Simulation summary

Y4OsCl4 in C2/c by r2SCAN+rVV10 shifted to the HSE06 gap => long-wavelength limit of the optical refractive index n∞ 2.85, ε∞ 8.13, real refractive index (589 nm) 3.53, birefringence in the long-wavelength limit 0.128, birefringence Δn at 589 nm 0.883, threshold energy for direct absorption of 1 per micrometer 1.52 eV
SrPdF4 in I4/mcm by r2SCAN shifted to the HSE06 gap => long-wavelength limit of the optical refractive index n∞ 1.60, ε∞ 2.55, real refractive index (589 nm) 1.61, birefringence in the long-wavelength limit 0.044, birefringence Δn at 589 nm 0.048, Vd 49
SrCa2SnS4 in P2/m by r2SCAN+rVV10 shifted to the HSE06 gap => long-wavelength limit of the optical refractive index n∞ 2.47, ε∞ 6.09, real refractive index (589 nm) 2.65, birefringence in the long-wavelength limit 0.034, birefringence Δn at 589 nm 0.042, threshold energy for direct absorption of 1 per micrometer 2.80 eV
silica in Ama2 by r2SCAN shifted to the HSE06 gap => long-wavelength limit of the optical refractive index n∞ 1.45, ε∞ 2.09, real refractive index (589 nm) 1.45, birefringence in the long-wavelength limit 0.003, birefringence Δn at 589 nm 0.003, Vd 90; vs measured: SiO2 (amorphous, fused silica glass): refractive index = 1.458 (at 589 nm); SiO2 (quartz (amethyst), P3121): size of the birefringence = 0.009 (single crystal); SiO2 (α-quartz, P3121): electronic permittivity = 2.4
Tl5CoCl8 in I-4m2 by r2SCAN+U+rVV10 shifted to the HSE06 gap => long-wavelength limit of the optical refractive index n∞ 2.07, ε∞ 4.29, real refractive index (589 nm) 1.93, birefringence in the long-wavelength limit 0.043, birefringence Δn at 589 nm 0.221, threshold energy for direct absorption of 1 per micrometer 1.23 eV
Rb2Mn(SeO4)2·6H2O in P21/c by r2SCAN+U shifted to the HSE06 gap => long-wavelength limit of the optical refractive index n∞ 1.55, ε∞ 2.39, real refractive index (589 nm) 1.56, birefringence in the long-wavelength limit 0.010, birefringence Δn at 589 nm 0.010, Vd 60; vs measured: size of the birefringence = 0.0164 (monoclinic Tutton's salt, single crystal, at 589 nm)
KAlSb4 in Pnma by r2SCAN+rVV10 shifted to the HSE06 gap => long-wavelength limit of the optical refractive index n∞ 3.43, ε∞ 11.7, real refractive index (589 nm) 4.25, birefringence in the long-wavelength limit 0.338, birefringence Δn at 589 nm 0.581, threshold energy for direct absorption of 1 per micrometer 0.82 eV
RbMgSbS3 in P21/m by r2SCAN+rVV10 shifted to the HSE06 gap => long-wavelength limit of the optical refractive index n∞ 2.34, ε∞ 5.46, real refractive index (589 nm) 2.55, birefringence in the long-wavelength limit 0.399, birefringence Δn at 589 nm 0.578, threshold energy for direct absorption of 1 per micrometer 2.66 eV
GdZnSbO in P4/nmm by r2SCAN shifted to the HSE06 gap => long-wavelength limit of the optical refractive index n∞ 3.28, ε∞ 10.8, real refractive index (589 nm) 3.73, birefringence in the long-wavelength limit 0.106, birefringence Δn at 589 nm 0.112, threshold energy for direct absorption of 1 per micrometer 1.77 eV
C12H17ClO3 in P-1 by r2SCAN+rVV10 shifted to the HSE06 gap => long-wavelength limit of the optical refractive index n∞ 1.63, ε∞ 2.67, real refractive index (589 nm) 1.65, birefringence in the long-wavelength limit 0.058, birefringence Δn at 589 nm 0.061, Vd 60
Cs2NaTlSb2 in Ibam by r2SCAN+rVV10 shifted to the HSE06 gap => long-wavelength limit of the optical refractive index n∞ 3.07, ε∞ 9.44, real refractive index (589 nm) 3.75, birefringence in the long-wavelength limit 0.343, birefringence Δn at 589 nm 2.021, threshold energy for direct absorption of 1 per micrometer 1.12 eV
RbAg3ZrSe4 in P-43m by r2SCAN+rVV10 shifted to the HSE06 gap => long-wavelength limit of the optical refractive index n∞ 2.27, ε∞ 5.14, real refractive index (589 nm) 2.42, threshold energy for direct absorption of 1 per micrometer 2.86 eV, calculated onset–gap separation (E_onset − E_gap) 0.75 eV, threshold energy for direct absorption of 10 per micrometer 3.71 eV
Rb3Ca2PbBr9 in P-3m1 by r2SCAN shifted to the HSE06 gap + SOC => long-wavelength limit of the optical refractive index n∞ 1.79, ε∞ 3.19, real refractive index (589 nm) 1.84, birefringence in the long-wavelength limit 0.002, birefringence Δn at 589 nm 0.002, Vd 21
Rb2KNaI4 in P2/m by r2SCAN+rVV10 shifted to the HSE06 gap => long-wavelength limit of the optical refractive index n∞ 1.74, ε∞ 3.03, real refractive index (589 nm) 1.78, birefringence in the long-wavelength limit 0.004, birefringence Δn at 589 nm 0.004, Vd 26
Y2(CN2)NI in Cmmm by r2SCAN shifted to the HSE06 gap => long-wavelength limit of the optical refractive index n∞ 2.28, ε∞ 5.20, real refractive index (589 nm) 2.37, birefringence in the long-wavelength limit 0.153, birefringence Δn at 589 nm 0.167, Vd 20
yttrium zirconate in C2/m by r2SCAN shifted to the HSE06 gap => long-wavelength limit of the optical refractive index n∞ 1.84, ε∞ 3.40, real refractive index (589 nm) 1.87, birefringence in the long-wavelength limit 0.033, birefringence Δn at 589 nm 0.035, Vd 43
BaYCuSe3 in P21/m by r2SCAN+rVV10 shifted to the HSE06 gap => long-wavelength limit of the optical refractive index n∞ 2.50, ε∞ 6.25, real refractive index (589 nm) 2.71, birefringence in the long-wavelength limit 0.091, birefringence Δn at 589 nm 0.153, threshold energy for direct absorption of 1 per micrometer 2.32 eV
barium gallate in Cc by r2SCAN shifted to the HSE06 gap => long-wavelength limit of the optical refractive index n∞ 1.74, ε∞ 3.03, real refractive index (589 nm) 1.77, birefringence in the long-wavelength limit 0.036, birefringence Δn at 589 nm 0.038, Vd 41
Bi2NiMnO6 in R3 by r2SCAN+U shifted to the HSE06 gap => long-wavelength limit of the optical refractive index n∞ 2.63, ε∞ 6.90, real refractive index (589 nm) 2.84, birefringence in the long-wavelength limit 0.055, birefringence Δn at 589 nm 0.076, threshold energy for direct absorption of 1 per micrometer 2.64 eV
C15H16ClCuN3O2 in P-1 by r2SCAN+rVV10 shifted to the HSE06 gap => long-wavelength limit of the optical refractive index n∞ 1.86, ε∞ 3.47, real refractive index (589 nm) 1.96, birefringence in the long-wavelength limit 0.549, birefringence Δn at 589 nm 0.702, Vd 10
Tl2Ge3Br8 in C2/m by r2SCAN+rVV10 shifted to the HSE06 gap => long-wavelength limit of the optical refractive index n∞ 2.29, ε∞ 5.23, real refractive index (589 nm) 2.44, birefringence in the long-wavelength limit 0.110, birefringence Δn at 589 nm 0.152, Vd 11
FeBr2Cl in Imm2 by r2SCAN+U+rVV10 shifted to the HSE06 gap => long-wavelength limit of the optical refractive index n∞ 2.16, ε∞ 4.66, real refractive index (589 nm) 2.39, birefringence in the long-wavelength limit 0.188, birefringence Δn at 589 nm 0.278, threshold energy for direct absorption of 1 per micrometer 2.65 eV
tungsten ditelluride in P-6m2 by r2SCAN+rVV10 shifted to the HSE06 gap => long-wavelength limit of the optical refractive index n∞ 3.69, ε∞ 13.6, real refractive index (589 nm) 4.51, birefringence in the long-wavelength limit 0.792, birefringence Δn at 589 nm 1.277, threshold energy for direct absorption of 1 per micrometer 1.39 eV
Mg2IBr3 in P-3m1 by r2SCAN+rVV10 shifted to the HSE06 gap => long-wavelength limit of the optical refractive index n∞ 1.90, ε∞ 3.59, real refractive index (589 nm) 1.94, birefringence in the long-wavelength limit 0.022, birefringence Δn at 589 nm 0.024, Vd 32
potassium hexachloroniobate(IV) in P4/mnc by r2SCAN+rVV10 shifted to the HSE06 gap => long-wavelength limit of the optical refractive index n∞ 1.89, ε∞ 3.56, real refractive index (589 nm) 1.68, birefringence in the long-wavelength limit 0.015, birefringence Δn at 589 nm 0.299, threshold energy for direct absorption of 1 per micrometer 1.69 eV
LiCuNp2O2Se2 in P-4m2 by r2SCAN shifted to the HSE06 gap => long-wavelength limit of the optical refractive index n∞ 2.60, ε∞ 6.79, real refractive index (589 nm) 2.87, birefringence in the long-wavelength limit 0.154, birefringence Δn at 589 nm 0.259, threshold energy for direct absorption of 1 per micrometer 2.42 eV
CsMg2Hg2As3 in P-4m2 by r2SCAN+rVV10 shifted to the HSE06 gap => long-wavelength limit of the optical refractive index n∞ 3.32, ε∞ 11.0, real refractive index (589 nm) 3.55, birefringence in the long-wavelength limit 0.097, birefringence Δn at 589 nm 0.224, threshold energy for direct absorption of 1 per micrometer 0.93 eV
K2MoI4O14 in C2/c by r2SCAN shifted to the HSE06 gap => long-wavelength limit of the optical refractive index n∞ 1.98, ε∞ 3.92, real refractive index (589 nm) 2.04, birefringence in the long-wavelength limit 0.136, birefringence Δn at 589 nm 0.152, Vd 23
NaBe2GaCl6 in C2/c by r2SCAN shifted to the HSE06 gap => long-wavelength limit of the optical refractive index n∞ 1.77, ε∞ 3.13, real refractive index (589 nm) 1.80, birefringence in the long-wavelength limit 0.041, birefringence Δn at 589 nm 0.044, Vd 33
orthorhombic BiSbSe3 by r2SCAN shifted to the HSE06 gap + SOC => long-wavelength limit of the optical refractive index n∞ 4.10, ε∞ 16.8, real refractive index (589 nm) 4.79, birefringence in the long-wavelength limit 0.685, birefringence Δn at 589 nm 0.626, threshold energy for direct absorption of 1 per micrometer 1.05 eV
BaSrSi4O4N4 in P1 by r2SCAN shifted to the HSE06 gap => long-wavelength limit of the optical refractive index n∞ 1.81, ε∞ 3.28, real refractive index (589 nm) 1.83, birefringence in the long-wavelength limit 0.029, birefringence Δn at 589 nm 0.030, Vd 54
K2InGaBr4 in P2/m by r2SCAN+rVV10 shifted to the HSE06 gap => long-wavelength limit of the optical refractive index n∞ 1.94, ε∞ 3.78, real refractive index (589 nm) 2.02, birefringence in the long-wavelength limit 0.001, birefringence Δn at 589 nm 0.002, Vd 16